Simulation summary

LDA predicts that MgIn2Te4 (I-42m) has a conventional cell volume (14 atoms) of 471.0 Å³.